r2SCAN gives Ba<sub>2</sub>Ti<sub>3</sub>TaAs<sub>4</sub>O<sub>2</sub> (Cmmm) a maximum magnetic moment on an individual atom of 0.51 μ_B, a magnetisation μ<sub>0M</sub> of 0.00 T, a magnitude of the spin polarisation P at the Fermi energy of 0.00 % and an energy by which FM order is favored over the best competing order of -33 meV per magnetic atom.

r2SCAN gives YCrO4 (I41/amd) a maximum magnetic moment on an individual atom of 0.80 μ_B, a magnetisation μ<sub>0M</sub> of 0.15 T and an energy by which FM order is favored over the best competing order of 16 meV per magnetic atom.

r2SCAN+U predicts that CoPtGa<sub>2</sub>O<sub>6</sub> (I2<sub>1</sub>2<sub>1</sub>2<sub>1</sub>) has a maximum magnetic moment on an individual atom of 2.56 μ_B, a magnetisation μ<sub>0M</sub> of 0.00 T and an energy by which FM order is favored over the best competing order of -3 meV per magnetic atom.

r2SCAN+rVV10 gives SnMoN (P-3) a maximum magnetic moment on an individual atom of 0.56 μ_B, a magnetisation μ<sub>0M</sub> of 0.00 T and a magnitude of the spin polarisation P at the Fermi energy of 0.00 %.

r2SCAN gives MnAl30GeO48 (P1) (remark: the magnetic order is undecided) a maximum magnetic moment on an individual atom of 4.02 μ_B, a magnetisation μ<sub>0M</sub> of 0.09 T and an energy by which FM order is favored over the best competing order of 0.0 meV per magnetic atom.

r2SCAN+U gives MnSn<sub>2</sub>O<sub>6</sub> (Pbcn) a maximum magnetic moment on an individual atom of 2.60 μ_B, a magnetisation μ<sub>0M</sub> of 0.00 T and an energy by which FM order is favored over the best competing order of -2 meV per magnetic atom.

r2SCAN predicts that tantalum metal (P6/mmm) (remark: the magnetic order is undecided) has a maximum magnetic moment on an individual atom of 0.07 μ_B, a magnetisation μ<sub>0M</sub> of 0.02 T, a magnitude of the spin polarisation P at the Fermi energy of 6 % and an energy by which FM order is favored over the best competing order of 0.2 meV per magnetic atom.

r2SCAN gives Zn<sub>4</sub>CoMnGe<sub>3</sub>Te<sub>9</sub> (Cm) a maximum magnetic moment on an individual atom of 4.29 μ_B, a magnetisation μ<sub>0M</sub> of 0.00 T and an energy by which FM order is favored over the best competing order of -84.7 meV per magnetic atom.

r2SCAN+rVV10 predicts that TiCdAl<sub>38</sub>Sb<sub>40</sub> (P-42m) (remark: the magnetic order is undecided) has a maximum magnetic moment on an individual atom of 0.85 μ_B, a magnetisation μ<sub>0M</sub> of 0.00 T, a magnitude of the spin polarisation P at the Fermi energy of 16 % and an energy by which FM order is favored over the best competing order of 0.0 meV per magnetic atom.

r2SCAN predicts that SrVO<sub>3</sub> (P6<sub>3</sub>/mmc) has a maximum magnetic moment on an individual atom of 0.79 μ_B, a magnetisation μ<sub>0M</sub> of 0.19 T, a magnitude of the spin polarisation P at the Fermi energy of 98 % and an energy by which FM order is favored over the best competing order of 29 meV per magnetic atom.

r2SCANh predicts that Ag<sub>2</sub>RhCO<sub>2</sub>F<sub>6</sub> (P-1) has a maximum magnetic moment on an individual atom of 0.57 μ_B, a magnetisation μ<sub>0M</sub> of 0.00 T and an energy by which FM order is favored over the best competing order of -1 meV per magnetic atom.

r2SCAN+rVV10 predicts that CaZn2MnN16H32Cl8 (P2/m) (remark: the magnetic order is undecided) has a maximum magnetic moment on an individual atom of 4.28 μ_B, a magnetisation μ<sub>0M</sub> of 0.10 T and an energy by which FM order is favored over the best competing order of -1 meV per magnetic atom.